Crystal	Space group	Case	Functional	Remark	Result
double perovskite GeLa<sub>2</sub>MgO<sub>6</sub>	-	-3% biaxial strain parallel to (0001)	TASK	-	computed bandgap energy 5.63 eV
AuZn<sub>3</sub>Zr<sub>4</sub>	P4/mmm	-	OFR2	doubtful: it includes the strain energy of another functional's geometry	formation energy from the elements -0.34 eV per atom
P42/mnm SnO2(110) on Pbam Ca2SnO4(101)	-	-	r2SCAN+rVV10	-	work per unit area to separate the interface into two free surfaces 1.30 J/m2; shortest nearest-neighbor distance across the interface 1.99 Å; dipole potential step across the interface 1.23 eV
K<sub>2</sub>S<sub>2</sub>Sr	P-3m1	-	rev-vdW-DF2	-	mean atomic volume 29.8 Å³/atom
CsGdMo<sub>2</sub>O<sub>8</sub>	P2/c	T = 600 K	DFT-r2SCAN	-	lattice heat conductivity 0.82 W/(m·K); isotopically pure κ<sub>ph</sub> 0.83 W/(m·K); polycrystalline lattice thermal conductivity (100 nm grain size) 0.81 W/(m·K); lattice thermal diffusivity 0.36 mm²/s; volumetric specific heat at constant volume 2.30 MJ/(m³ K); specific-heat-weighted anharmonic phonon linewidth in percent of frequency 7.7
Br<sub>8</sub>Mn<sub>3</sub>V	R-3m	-	r2SCAN+U+rVV10 shifted to the HSE06 gap	-	ordinary refractive index at 589 nm 2.02; c-axis refractive index at 589 nm 1.96
trigonal SrMg<sub>2</sub>Sb<sub>2</sub>(0001)/triclinic HZO(110) [baddeleyite (110)] heterostructure	-	-	r2SCAN+rVV10 with HSE06 band edges	-	E<sub>v</sub>(SrMg<sub>2</sub>Sb<sub>2</sub>) - E<sub>v</sub>(HfZrO<sub>4</sub>) 3.86 eV; E<sub>c</sub>(SrMg<sub>2</sub>Sb<sub>2</sub>) - E<sub>c</sub>(HfZrO<sub>4</sub>) -0.21 eV
Ta<sub>2</sub>TiW	Fm-3m	lattice parameters set to Ta<sub>2</sub>WCu values	vdW-DF-cx	-	computed bandgap energy 0.00 eV
Pd<sub>3</sub>Zn	I4/mmm	-	DFT-r2SCAN	-	plasma frequency ω<sub>p</sub> 4.23 eV; rms Fermi velocity ⟨v_F²⟩^(1/2) 4.27 ×10⁵ m/s; ρ·λ 13.8 ×10⁻¹⁶ Ω m²; ω<sub>p</sub>,min 3.78 eV; maximum plasma frequency 4.44 eV; product of bulk resistivity and mean free path (ρ<sub>0λ</sub>) along the optimal axis 11.9 ×10⁻¹⁶ Ω m²
RuPS	P21/c	O on S's site, in the growth that favours it most	r2SCAN with HSE06 band edges	further charges may be stable	charge-state 0 formation energy (E<sub>F</sub> at the VB maximum) 1.84 eV; charge-state -1 formation energy (E<sub>F</sub> at the VB maximum) 2.76 eV; charge-state -2 formation energy (E<sub>F</sub> at the VB maximum) 3.99 eV
Fe<sub>2</sub>Mn<sub>3</sub>NbO<sub>24</sub>P<sub>6</sub>	P1	-	DFT-HSE06	-	magnitude of the largest Fe magnetic moment within atomic spheres 3.46 μB; magnitude of the largest Mn magnetic moment within atomic spheres 3.32 μB
AgIn5Te8	P-42m	-	r2SCAN+rVV10	-	stiffness coefficient c<sub>11</sub> 42.3 GPa; stiffness coefficient c<sub>12</sub> 27.4 GPa; stiffness coefficient c<sub>13</sub> 22.0 GPa; stiffness coefficient c<sub>33</sub> 38.9 GPa; stiffness coefficient c<sub>44</sub> 18.6 GPa; stiffness coefficient c<sub>66</sub> 24.4 GPa